ScBi (NaCl type, Fm-3m, 8 atoms per cell, X-ray diffraction) was studied experimentally, and its unit-cell volume equals 211.1 Å³.